First-principles data

| compound | symmetry | theory | hull distance [meV atom⁻¹] | cohesive energy [eV per atom] | mass density [g cm⁻³] | SOC-corrected formation energy [eV per atom] | spin-orbit-corrected cohesive energy E_coh [eV per atom] |
|---|---|---|---|---|---|---|---|
| K2Li2IrO4 | C2/m, no. 12 | r2SCAN meta-GGA | 44 | 4.13 | 5.36 | -1.546 | 4.06 |